1. CaTiPt2Sn in I-4m2, no. 119, at the lattice parameters of CaTiPt2Al: r²SCAN lowest optical phonon at the zone centre (negative if imaginary) 83.94 cm⁻¹
2. CaNpO4 in C2/m, no. 12: r2SCAN shifted to the HSE06 gap calculated onset above band gap 0.24 eV, onset of direct absorption at 10 per μm 2.71 eV, direct absorption at 589 nm 0.00 per μm, efficiency of an ideal solar cell 0.5 μm thick by direct absorption 8.2 %
3. C2H10N2OS3W in P2_1/c, no. 14: r2SCAN+rVV10 energy above hull 56 meV/atom, cohesive energy 4.10 eV/atom, density 2.76 g/cm³, formation energy with spin-orbit coupling -0.472 eV/atom
4. ScTiNbB6 in R3m: r²SCAN density 5.05 g/cm³, energy above competing phases 12 meV/atom, cohesive energy 6.80 eV/atom, states at Fermi level 0.10 per eV per atom
5. Ni2RhGa in I-4m2: r²SCAN mean Bader charge (Ni) 0.03 e, mean Bader charge (Rh) -0.57 e, mean Bader charge (Ga) 0.51 e
6. film of cubic SrZrO3 (100) on IrP3 (100): r2SCAN+rVV10 work of separation 1.20 J/m², shortest distance across 1.60 Å, interface dipole -1.43 eV
7. ZnTiF6 in Fm-3m: r²SCAN (remark: has imaginary modes) electronic permittivity 2.37, refractive index 1.54, birefringence 0.000, reflectance below the gap 0.045, electronic polarisability 8.71 Å³ per formula unit, highest polar longitudinal frequency 722 cm-1
8. SrCu2O2 in I4_1/amd, no. 141, -0.8% uniaxial strain parallel to [110]: LDA volume 13.6 Å³ per atom
9. NaTl2ScCl6 in P2_1/c, no. 14: r2SCAN + spin-orbit coupling r2SCAN gap with the coupling 3.79 eV
10. PtSeS in C2/m, no. 12: r2SCAN+rVV10 shifted to the HSE06 gap refractive index at 589 nm (perpendicular to the bc plane) 4.06, refractive index at 589 nm (along b) 5.21, refractive index at 589 nm (along c) 5.37
11. Ca3Co2Ge3O12 in Ia-3d, no. 230: r2SCAN+U formation energy -2.27 eV per atom
12. BaSc(AsO4)2 in C2/m, no. 12: r²SCAN field gradient Vzz (Ba) -15.0 ×10²¹ V/m², field gradient's asymmetry (Ba) 0.12, quadrupole coupling size (Ba) 85.5 MHz, highest NQR line (Ba) 42.9 MHz, field gradient Vzz (Sc) -1.10 ×10²¹ V/m², field gradient's asymmetry (Sc) 0.17
13. Al5C3N in P6_3/mmc, no. 194, temperature: 600 K: r²SCAN lattice thermal conductivity 8.1 W/(m K), isotopically pure lattice thermal conductivity 8.1 W/(m K), lattice thermal conductivity in 100 nm grains 6.7 W/(m K), lattice thermal diffusivity 2.4 mm²/s, isochoric heat capacity 3.30 MJ/(m³ K), heat capacity weighted anharmonic linewidth percent of frequency 3.9
14. Cs3NaSi4 in Cmcm, no. 63: r²SCAN formation energy -0.14 eV per atom
15. HfZn3AlGa2 in C2/m, C2/m order with 67% unlike pairs: PET-MAD-S 1.6 (machine-learned potential) volume 17.8 Å³ per atom
16. V9Mn8Fe2 in I4/mmm, no. 139, (110) surface plane: r²SCAN surface energy 2.30 J/m²
17. Mn6RuPt in P4/mmm, no. 123: r²SCAN magnetisation 0.78 T, spin polarisation at Fermi level -38 %
18. CuSi2P3 in Cc, no. 9, As atom occupying a Si lattice site (As_{Si}), 4a site at (0.48, 0.08, 0.5): r2SCAN with HSE06 band edges unpaired electrons (charge +1) 0.00, unpaired electrons (charge 0) 1
19. Sc8P3S4 in C2/m: r²SCAN nearest neighbours (Sc–P) 2.57 Å, nearest neighbours (Sc–S) 2.57 Å
20. BaCu6Ge2S8 in Pbcm, no. 57, N atom occupying a S lattice site (N_{S}), 4d position, fractional coordinates 0.42, 0.77, 0.25: HSE06 (remark: further charges may be stable) transition level above valence band (0/-1) 0.30 eV, transition level below conduction band (0/-1) 1.79 eV
21. Ta0.5Mn0.5B2 in P6/mmm, no. 191, chemically disordered alloy: r²SCAN mixing energy 10.3 meV/atom, interaction parameter 0.124 eV per shared site, density 8.81 g/cm³, volume above Vegard's law 3.4 %
22. Fr2MgH4 in I4/mmm, no. 139: r²SCAN energy above hull 15 meV/atom, density 5.46 g/cm³, formation energy with spin-orbit coupling -0.276 eV/atom
23. AlTa(PO4)2(SO4) in Cc, no. 9: r²SCAN strongest Raman line 1279 cm-1, strongest Raman line percent of area 21, strongest Raman line efficiency 73 ×10⁻⁹ per cm per sr, total Raman efficiency 350 ×10⁻⁹ per cm per sr, mean electronic permittivity 2.82
24. Rb2PtH4 in P42/mnm: r2SCAN + spin-orbit coupling valence spin splitting 0.00 meV, valence spin splitting coefficient α 0.00 eV Å, conduction spin splitting 0.00 meV, conduction spin splitting coefficient α 0.00 eV Å
25. CsGaSb2 in C2/c: r2SCAN+rVV10 formation energy -0.41 eV per atom
26. Nb8V in I4/mmm, no. 139: r²SCAN magnetic moment 0.00 μB per atom
27. TiZn2Ge in P4/mmm, no. 123: r2SCAN with the coupling to phonons Sommerfeld coefficient γ in r2SCAN, with any correction for spin-orbit coupling 3.17 mJ/(mol K²)
28. Ba2Zn5In3 in P-4m2: r²SCAN electrons per atom (filled shells, In 5p) 2.7, band centre from the Fermi level (filled shells, In 5p) -2.47 eV
29. film of cubic GeTe (111) on Bi2Te2S (0001): r2SCAN+rVV10 work of separation 0.425 J/m², shortest distance across 3.23 Å, interface dipole 0.223 eV
30. Mn3GaN in Pm-3m, no. 221: r2SCAN + spin-orbit coupling orbital moments (spins along c, N) -0.003 μB, orbital moments (spins along a, N) 0.000 μB
31. Al2O2(CO3) in P2_1/c, no. 14: r2SCAN+rVV10 density 2.99 g/cm³, energy above competing phases 35 meV/atom, cohesive energy 6.27 eV/atom
32. Na2Cu7O2(SeO3)4Cl4 in P-1: r2SCAN+U formation energy -1.04 eV per atom